Crystal & Symmetry & Theory & Remark & Result \\
\hline
L10 MnPt & - & OFR2 & doubtful: the run may have ended in a false, metastable or unconverged electronic or spin state & unit-cell volume (2 atoms) 28.44 Å³ \\
cubic double perovskite Ba2O6ScTa & - & TM & - & unit-cell volume 561.4 Å³; number of atoms in the cell 40 \\
MnRh3Sc2 & #65 & MACE-MPA-0 (machine-learned potential) & - & unit-cell volume (Z = 2) 188.3 Å³ \\
B2C6La & #191 & optPBE-vdW & - & unit-cell volume (Z = 1) 110.3 Å³; volume per atom 12.26 Å³ \\
Ca3Cl8In2 & #12 & r2SCAN+rVV10 & - & unit-cell volume (Z = 2) 817.4 Å³ \\
Ga5Rh & #140 & DFT (r2SCAN) & - & unit-cell volume (Z = 4) 400.6 Å³ \\
Ge2HN3 & #36 & DFT (r2SCAN) & - & unit-cell volume (Z = 4) 277.4 Å³ \\
AlCu3Zn2 & #65 & HSE03 & - & unit-cell volume 157.0 Å³; number of atoms in the cell 12; volume per atom 13.08 Å³ \\